- Sr2Ca2MgCdAs2Sb2 in Cm: LDA (remark: doubtful: it includes the strain energy of another functional's geometry) mixing energy relative to SrCaMgAsSb and SrCaCdAsSb in the Cmc21 structure 0.127 meV/atom